First-principles data

| formula | symmetry | case | method | remark | result |
|---|---|---|---|---|---|
| RaIn2Te4 | Cccm | - | r2SCAN+rVV10 | - | heat of formation -0.92 eV per atom |
| rock-salt SnSe | Fm-3m, No. 225 | CB electrons | r2SCAN with spin–orbit coupling | The undoped crystal's own electrons and holes change the coefficient by 10 μV/K or more up to 10¹⁸ per cm³ at 300 K, up to 10¹⁹ at 600 K and up to 10²⁰ at 900 K, and the second set's often at heavier doping and lower temperature too. Those values hang on the gap, and on giving electrons and holes the same relaxation time. r2SCAN usually makes a gap too narrow. HSE06 gives these bands a gap of 0.20 eV | max. power factor/τ (T = 300 K) 30 ×10¹⁰ W/(m K² s); max. power factor/τ (T = 600 K) 57 ×10¹⁰ W/(m K² s); max. power factor/τ (T = 900 K) 92 ×10¹⁰ W/(m K² s) |
| AlxGa1−xSb (x = 0.25)/Cd0.375Mg0.625S0.0625Se0.6875Te0.25 (substrate: GaSb(110)) | - | - | HSE06 with spin–orbit coupling | - | barrier height for holes going from Al0.25Ga0.75Sb to Cd0.375Mg0.625S0.0625Se0.6875Te0.25 1.613 eV; calculated Eg(Al0.25Ga0.75Sb) 0.886 eV; calculated Eg(Cd0.375Mg0.625S0.0625Se0.6875Te0.25) 2.169 eV |
| Ca2Mg2Se3S | Amm2 | - | LDA | - | mean clamped-ion dielectric constant 5.628; n∞ (orientational average) 2.372 |
| ZrCu2SeS2 | C2/m, No. 12 | - | r2SCAN | - | Pugh's ductility index (B/G) 2.40; speed of sound (longitudinal) 4.29 km/s; shear-wave speed cs 2.22 km/s; average sound speed v_avg 2.48 km/s; ΘD 276 K; κph,min 0.67 W/m·K |
| Nb3RhC | Cmcm | - | r2SCAN | - | lightness (L*) 80; a* (CIELAB colour) 0.00; CIELAB b* 4; C* (CIELAB color) 4 |
| Cu2Sc2Si3 | Cmcm, No. 63 | - | r2SCAN | - | ε′(633 nm) 6.0; imaginary dielectric function ε2(633 nm) 23 |
| GaCaSr2O | P4/mmm, No. 123 | - | r2SCAN+rVV10 | - | net magnetic moment μ 0.00 Bohr magnetons per atom |